Calculated properties

Crystal	Symmetry	Method	Unit cell volume [Å³]	Number of formula units Z
ScIrCoIn	F-43m	PET-OMat-S (machine-learned potential)	258.0	4